Calculated properties

Compound	Space group	Theory	Extinction coefficient at 193 nm
Rb2KCu3Bi2	R-3m	GGA-PBEsol	1.514